{"formula": "stannite CuGaSe4Zn2", "sg": "I-42m, no. 121", "xc": "AMSET without the carriers' screening of phonons (r2SCAN's bands fitted to HSE06's, with spin-orbit coupling)", "μn at 600 K from AMSET [cm²/(V s)]": 230, "n-type Seebeck coefficient S (10¹⁹ cm⁻³, 600 K, AMSET) [uV/K]": -152, "electron mobility μe at 600 K along the second-highest-mobility axis (AMSET) [cm²/(V s)]": 224, "polar optical phonon scattering rate of electrons in the pure crystal at 600 K [per ps]": 49.0, "polar optical phonon (POP) fraction of intrinsic electron scattering at 600 K [%]": 95, "electrical conductivity σ calculated with AMSET for 10¹⁹ cm⁻³ electron doping at 600 K [S/cm]": 250}
{"formula": "orthorhombic ordered Ba0.5Sr0.5Zn2", "sg": "Immm, no. 71", "xc": "r²SCAN", "Sr quadrupolar coupling magnitude [MHz]": 21.1, "highest zero-field quadrupole resonance frequency of the Sr nuclei [MHz]": 3.31, "electric field gradient Vzz at Zn [×10²¹ V/m²]": 7.17, "EFG asymmetry parameter η at the Zn site": 0.05, "Zn quadrupolar coupling magnitude [MHz]": 21.1, "highest zero-field quadrupole resonance frequency of the Zn nuclei [MHz]": 6.34}
{"formula": "monoclinic Mo3Nb6Ru", "sg": "P21/m, no. 11", "xc": "r²SCAN", "V/N [A^3/atom]": 16.7}
{"formula": "rhombohedral barium metatitanate", "sg": "R3m, no. 160", "xc": "r²SCAN", "mean LO phonon frequency ωLO [meV]": 82}
{"formula": "hexagonal Cr6P4Ti", "sg": "P-6m2, no. 187", "xc": "HSE06", "theoretical electronic band gap [eV]": 0.00}
{"formula": "trigonal KLaO9ReSrTi2", "sg": "P3c1, no. 158", "xc": "r2SCAN+U", "magnitude of the spin-spiral wave vector q [° per nm]": 430, "spin-spiral period [angstrom]": 8, "angular deviation δθ from collinearity for the nearest twisted spin pair in the magnetic spiral [deg]": 60}
{"formula": "rhombohedral Ce3Na4S8Sn", "sg": "R-3m, no. 166", "xc": "r²SCAN", "V/N [A^3/atom]": 24.3}
{"formula": "VCoNiRh", "sg": "Pmmm", "xc": "r²SCAN", "second-order elastic constant C44 [GPa]": 172, "second-order elastic constant C55 [GPa]": 180, "second-order elastic constant C66 [GPa]": 147}